Q: What does DFT-r2SCAN give for orthorhombic Rb$_{2}$CdO$_{2}$ (space group #60)?
A: The electron Fröhlich parameter α$_{e}$ is 2.62, the stabilisation energy of the electron polaron is 89 meV, the conduction-band polaron mass is 0.64 mₑ and the effective LO phonon energy ħω_LO is 33 meV.

Task: estimate the DFT-r2SCAN result for NbSbO5 (space group C2/c).
Answer: electron Fröhlich parameter α$_{e}$ 2.00, stabilisation energy of the electron polaron 150 meV, conduction-band polaron mass 1.1 mₑ, Fröhlich polaron coupling constant for holes 3.36, hole polaron binding energy 255 meV and polaron mass for holes 4.0 mₑ

Task: estimate the DFT-r2SCAN result for grossite CaAl$_{4}$O$_{7}$.
Answer: electron Fröhlich parameter α$_{e}$ 2.56, stabilisation energy of the electron polaron 169 meV, conduction-band polaron mass 0.73 mₑ, Fröhlich polaron coupling constant for holes 6.85 and effective LO phonon energy ħω_LO 64 meV

Q: What does DFT-r2SCAN give for orthorhombic Na$_{2}$ZnSi$_{2}$O$_{6}$ (space group #43)?
A: The electron Fröhlich parameter α$_{e}$ is 2.46, the stabilisation energy of the electron polaron is 159 meV, the conduction-band polaron mass is 0.78 mₑ and the effective LO phonon energy ħω_LO is 62 meV.

Task: estimate the DFT-r2SCAN result for Mg3N2 (space group P63/mmc).
Answer: electron Fröhlich parameter α$_{e}$ 0.799, stabilisation energy of the electron polaron 54 meV, conduction-band polaron mass 0.23 mₑ and effective LO phonon energy ħω_LO 66 meV

Q: What does r2SCAN+rVV10 and r2SCAN give for orthorhombic La$_{3}$AsS$_{6}$ (space group #36)?
A: The electron Fröhlich parameter α$_{e}$ is 2.14, the stabilisation energy of the electron polaron is 76 meV, the conduction-band polaron mass is 2.2 mₑ, the Fröhlich polaron coupling constant for holes is 2.05, the hole polaron binding energy is 73 meV and the polaron mass for holes is 1.9 mₑ.

Task: estimate the r2SCAN+rVV10 and r2SCAN result for tetragonal MgHgZn$_{2}$Se$_{4}$ (space group #121).
Answer: electron Fröhlich parameter α$_{e}$ 0.562, stabilisation energy of the electron polaron 13 meV, conduction-band polaron mass 0.14 mₑ, Fröhlich polaron coupling constant for holes 1.22, hole polaron binding energy 28 meV and polaron mass for holes 0.74 mₑ

Q: What does DFT-r2SCAN give for cubic BaSr$_{3}$F$_{8}$ (space group #221)?
A: The electron Fröhlich parameter α$_{e}$ is 3.96, the stabilisation energy of the electron polaron is 194 meV, the conduction-band polaron mass is 1.4 mₑ, the Fröhlich polaron coupling constant for holes is 9.28 and the effective LO phonon energy ħω_LO is 46 meV.

Task: estimate the r2SCAN+rVV10 and r2SCAN result for trigonal Pd$_{3}$V$_{2}$S$_{8}$ (space group #164).
Answer: electron Fröhlich parameter α$_{e}$ 0.111, stabilisation energy of the electron polaron 3.7 meV, conduction-band polaron mass 0.93 mₑ, Fröhlich polaron coupling constant for holes 0.130, hole polaron binding energy 4.3 meV and polaron mass for holes 1.2 mₑ

Task: estimate the DFT-r2SCAN result for orthorhombic Ag$_{3}$PS$_{4}$ (space group #31).
Answer: electron Fröhlich parameter α$_{e}$ 0.586, stabilisation energy of the electron polaron 15 meV, conduction-band polaron mass 0.27 mₑ, Fröhlich polaron coupling constant for holes 1.21, hole polaron binding energy 31 meV and polaron mass for holes 1.2 mₑ

Task: estimate the DFT-r2SCAN result for tetragonal Ba$_{2}$InO$_{3}$F (space group #129).
Answer: electron Fröhlich parameter α$_{e}$ 2.56, stabilisation energy of the electron polaron 118 meV, conduction-band polaron mass 0.66 mₑ, Fröhlich polaron coupling constant for holes 4.47, hole polaron binding energy 213 meV and effective LO phonon energy ħω_LO 44 meV

Q: What does r2SCAN+rVV10 and r2SCAN give for tetragonal Cd$_{2}$SeS (space group #115)?
A: The electron Fröhlich parameter α$_{e}$ is 0.440, the stabilisation energy of the electron polaron is 14 meV, the conduction-band polaron mass is 0.13 mₑ, the Fröhlich polaron coupling constant for holes is 1.02, the hole polaron binding energy is 32 meV and the effective LO phonon energy ħω_LO is 31 meV.

Q: What does DFT-r2SCAN give for Ba2PdF6 (space group Cmce)?
A: The electron Fröhlich parameter α$_{e}$ is 23.0 and the effective LO phonon energy ħω_LO is 35 meV.

Q: What does DFT-r2SCAN give for monoclinic TeO$_{2}$ (space group #5)?
A: The electron Fröhlich parameter α$_{e}$ is 2.49, the stabilisation energy of the electron polaron is 145 meV, the conduction-band polaron mass is 1.7 mₑ, the Fröhlich polaron coupling constant for holes is 3.30, the hole polaron binding energy is 194 meV and the polaron mass for holes is 3.9 mₑ.

Task: estimate the DFT-r2SCAN result for NiAs-type MgSe (space group P63/mmc).
Answer: electron Fröhlich parameter α$_{e}$ 1.18, stabilisation energy of the electron polaron 48 meV, conduction-band polaron mass 0.46 mₑ, Fröhlich polaron coupling constant for holes 2.27, hole polaron binding energy 93 meV and polaron mass for holes 3.2 mₑ

Q: What does DFT-r2SCAN give for monoclinic Lu$_{2}$GeO$_{5}$ (space group #15)?
A: The electron Fröhlich parameter α$_{e}$ is 1.99, the stabilisation energy of the electron polaron is 122 meV, the conduction-band polaron mass is 0.61 mₑ and the effective LO phonon energy ħω_LO is 60 meV.

Q: What does DFT-r2SCAN give for monoclinic SrHfV$_{2}$O$_{8}$ (space group #12)?
A: The electron Fröhlich parameter α$_{e}$ is 4.22, the stabilisation energy of the electron polaron is 227 meV, the conduction-band polaron mass is 4.4 mₑ, the Fröhlich polaron coupling constant for holes is 5.89 and the effective LO phonon energy ħω_LO is 50 meV.

Task: estimate the DFT-r2SCAN result for tetragonal Ba$_{2}$ZnSe$_{2}$F$_{2}$ (space group #115).
Answer: electron Fröhlich parameter α$_{e}$ 1.73, stabilisation energy of the electron polaron 52 meV, conduction-band polaron mass 0.45 mₑ, Fröhlich polaron coupling constant for holes 4.31, hole polaron binding energy 136 meV and effective LO phonon energy ħω_LO 29 meV

Q: What does r2SCAN+rVV10 and r2SCAN give for rhombohedral NaDySe$_{2}$ (space group #166)?
A: The electron Fröhlich parameter α$_{e}$ is 1.73, the stabilisation energy of the electron polaron is 47 meV, the conduction-band polaron mass is 0.69 mₑ, the Fröhlich polaron coupling constant for holes is 1.93, the hole polaron binding energy is 53 meV and the polaron mass for holes is 1.1 mₑ.

Q: What does DFT-r2SCAN give for monoclinic Ca$_{2}$YNbO$_{6}$ (space group #14)?
A: The electron Fröhlich parameter α$_{e}$ is 3.16, the stabilisation energy of the electron polaron is 230 meV, the Fröhlich polaron coupling constant for holes is 6.82 and the effective LO phonon energy ħω_LO is 70 meV.

Task: estimate the DFT-r2SCAN result for alpha-Li$_{3}$BN$_{2}$.
Answer: electron Fröhlich parameter α$_{e}$ 2.70, stabilisation energy of the electron polaron 163 meV, conduction-band polaron mass 1.2 mₑ, Fröhlich polaron coupling constant for holes 4.81, hole polaron binding energy 298 meV and effective LO phonon energy ħω_LO 58 meV

Task: estimate the DFT-r2SCAN result for monoclinic Sr$_{2}$Zn(OH)$_{6}$ (space group #14).
Answer: electron Fröhlich parameter α$_{e}$ 3.60, stabilisation energy of the electron polaron 157 meV, conduction-band polaron mass 0.92 mₑ, Fröhlich polaron coupling constant for holes 12.3 and effective LO phonon energy ħω_LO 41 meV

Task: estimate the r2SCAN+rVV10 and r2SCAN result for monoclinic InGa$_{2}$Sb$_{3}$ (space group #9).
Answer: electron Fröhlich parameter α$_{e}$ 0.018, stabilisation energy of the electron polaron 0.47 meV, conduction-band polaron mass 0.021 mₑ, Fröhlich polaron coupling constant for holes 0.065, hole polaron binding energy 1.7 meV and polaron mass for holes 0.26 mₑ

Q: What does r2SCAN+rVV10 and r2SCAN give for tetragonal BiOI?
A: The electron Fröhlich parameter α$_{e}$ is 1.97, the stabilisation energy of the electron polaron is 53 meV, the Fröhlich polaron coupling constant for holes is 2.85, the hole polaron binding energy is 79 meV and the effective LO phonon energy ħω_LO is 27 meV.